When lanthanum gadolinium copper oxide (LaGd2CuO6) (P-1, No. 2) is calculated with r2SCAN+U, with HSE06's ε∞, the maximum zone-center phonon frequency with LO-TO splitting is 660 cm⁻¹ and the birefringence in the static limit is 0.689. When aluminum titanium oxide (AlTi2O5) (Cmc2_1, No. 36) is calculated with r2SCAN+U, with HSE06's ε∞, the maximum zone-center phonon frequency with LO-TO splitting is 900 cm⁻¹. We ran r2SCAN+U, with HSE06's ε∞ on BiFe2SbO6 (R3, No. 146) and found that its maximum zone-center phonon frequency with LO-TO splitting is 689 cm⁻¹. When titanium vanadium oxide (Ti2V2O7) (P-1, No. 2) is calculated with r2SCAN, with HSE06's ε∞, the maximum zone-center phonon frequency with LO-TO splitting is 875 cm⁻¹ and the birefringence in the static limit is 1.848.